First-principles data

formula  theory  remark  result
Rh(111)/baddeleyite-structured ZrO2(111)  r2SCAN+rVV10  -  spacing 1.68 Å
Co(0001)/Al2SiO5(101)  r2SCAN+rVV10  -  spacing 1.62 Å
CuPd(110)/ZrSiO4(100)  r2SCAN+rVV10  -  spacing 1.83 Å
Pt(001)/Ca-terminated CaSnO3(010)  r2SCAN+rVV10  -  spacing 2.41 Å
TiN(001)/SnO2(110)  r2SCAN+rVV10  -  spacing 2.03 Å
Zn(0001)/V2O5(001)  r2SCAN+rVV10  -  spacing 2.41 Å
Ir(111)/Li2O(110)  r2SCAN+rVV10  -  spacing 2.40 Å
Pd(111) on TiSi(210) (FeB structure)  r2SCAN+rVV10  -  spacing 1.72 Å
Bi(0001) on AlF3(11−20) (rhombohedral trifluoride structure)  r2SCAN+rVV10  -  spacing 1.99 Å
Pd(111) on BaO-ended BaTiO3(001) (cubic perovskite structure)  r2SCAN+rVV10  -  spacing 2.86 Å
Co(0001)/SnO2(110)  r2SCAN+rVV10  -  spacing 1.50 Å
Zn(0001) on SrMoO4(001) (scheelite structure)  r2SCAN+rVV10  -  spacing 2.62 Å
La(111) on YF3(010) (β-YF3 structure)  r2SCAN+rVV10  -  spacing 2.18 Å
W(110)/MoO2(100)  r2SCAN+rVV10  -  spacing 1.50 Å
Cu(111)/AlF3(11−20)  r2SCAN+rVV10  -  spacing 2.40 Å
Ag(111)/BiOCl(001)  r2SCAN+rVV10  -  spacing 2.83 Å
Ni(001)/BaWO4(001)  r2SCAN+rVV10  -  spacing 1.66 Å
Pd(001) on MoSi2(110) (molybdenum disilicide structure)  r2SCAN+rVV10  -  spacing 2.08 Å
Co(0001)/CaWO4(001)  r2SCAN+rVV10  -  spacing 1.61 Å
monolayer PtTe2 on NbN(100)  r2SCAN+rVV10  -  spacing 2.89 Å; work function of the contact 3.19 eV; change of vacuum level on adding the sheet 1.23 eV
Bi(0001)/Sc2Si2O7(110)  r2SCAN+rVV10  -  spacing 2.92 Å
Re(0001) on ZnO(11−20) (wurtzite structure)  r2SCAN+rVV10  the interface didn't stay intact  spacing 1.18 Å
Ru(0001)/BaO(001)  r2SCAN+rVV10  -  spacing 2.29 Å
Co(0001)/KCl(110)  r2SCAN+rVV10  -  spacing 2.62 Å